When In4IrSr (Cmcm, orthorhombic) is calculated with r2SCAN, the spectral extent of optical hyperbolicity is 0.00 eV and the mean ε2 over 800–2500 nm (interband only, no Drude term) is 47. We ran r2SCAN on Pd2NbTi3 (P4/mmm, tetragonal) and found that its spectral extent of optical hyperbolicity is 0.00 eV and its mean ε2 over 800–2500 nm (interband only, no Drude term) is 51. When GaNi2LaN (Cmcm, orthorhombic) is calculated with r2SCAN, the spectral extent of optical hyperbolicity is 0.00 eV and the mean ε2 over 800–2500 nm (interband only, no Drude term) is 31. We ran r2SCAN+rVV10 on La4AsTeSe2 (P2/m, monoclinic) and found that its spectral extent of optical hyperbolicity is 0.00 eV and its mean ε2 over 800–2500 nm (interband only, no Drude term) is 11. When Zn5LaCa4 (P4/mmm, tetragonal) is calculated with r2SCAN, the spectral extent of optical hyperbolicity is 0.00 eV and the mean ε2 over 800–2500 nm (interband only, no Drude term) is 31. We ran r2SCAN on Sn3AuPd4Sr2 (P-4m2, tetragonal) and found that its spectral extent of optical hyperbolicity is 0.00 eV and its mean ε2 over 800–2500 nm (interband only, no Drude term) is 33. When Be2Zr (P6/mmm, hexagonal) is calculated with r2SCAN, the spectral extent of optical hyperbolicity is 0.00 eV and the mean ε2 over 800–2500 nm (interband only, no Drude term) is 26. When Pt4Pd3Rh (Immm, orthorhombic) is calculated with r2SCAN, the spectral extent of optical hyperbolicity is 0.00 eV and the mean ε2 over 800–2500 nm (interband only, no Drude term) is 52. We ran r2SCAN+rVV10 on BiSn2In (I4/mmm, tetragonal) and found that its spectral extent of optical hyperbolicity is 0.00 eV and its mean ε2 over 800–2500 nm (interband only, no Drude term) is 63. We ran r2SCAN on Zn3AuCu (P21/m, monoclinic) and found that its spectral extent of optical hyperbolicity is 0.00 eV and its mean ε2 over 800–2500 nm (interband only, no Drude term) is 41. When La2RhGa (P21/m) is calculated with r2SCAN, the spectral extent of optical hyperbolicity is 0.00 eV and the mean ε2 over 800–2500 nm (interband only, no Drude term) is 48. We ran r2SCAN on Ga4Ag2Ba3 (C2/m, monoclinic) and found that its spectral extent of optical hyperbolicity is 0.00 eV and its mean ε2 over 800–2500 nm (interband only, no Drude term) is 31. We ran r2SCAN on Au2Pd3Ba8 (Cmmm, orthorhombic) and found that its spectral extent of optical hyperbolicity is 0.00 eV and its mean ε2 over 800–2500 nm (interband only, no Drude term) is 24. We ran r2SCAN on AlGaZn2Ag (P21/m, monoclinic) and found that its spectral extent of optical hyperbolicity is 0.00 eV and its mean ε2 over 800–2500 nm (interband only, no Drude term) is 52. When LiCu6Al6 (Immm) is calculated with r2SCAN, the spectral extent of optical hyperbolicity is 0.00 eV and the mean ε2 over 800–2500 nm (interband only, no Drude term) is 59. When Rh8Mg3Y (R3m, rhombohedral) is calculated with r2SCAN, the spectral extent of optical hyperbolicity is 0.00 eV and the mean ε2 over 800–2500 nm (interband only, no Drude term) is 57.